{"formula": "Sc6RhAl2", "sg": "P-62m, no. 189", "xc": "r2SCAN", "avg. Bader charge (Sc) [e]": 1.28, "avg. Bader charge (Rh) [e]": -3.16, "avg. Bader charge (Al) [e]": -2.26}
{"formula": "YMg30VO32", "sg": "P4/mmm", "xc": "r2SCAN+U", "avg. Bader charge (Y) [e]": 2.12, "avg. Bader charge (Mg) [e]": 1.74, "avg. Bader charge (V) [e]": 1.43, "avg. Bader charge (O) [e]": -1.74}
{"formula": "L10 PtCd", "xc": "r2SCAN", "avg. Bader charge (Pt) [e]": -0.60, "avg. Bader charge (Cd) [e]": 0.60}
{"formula": "TiMnNiAl", "sg": "F-43m, no. 216", "xc": "r2SCAN", "avg. Bader charge (Ti) [e]": 1.32, "avg. Bader charge (Mn) [e]": -1.15, "avg. Bader charge (Ni) [e]": -1.73, "avg. Bader charge (Al) [e]": 1.57}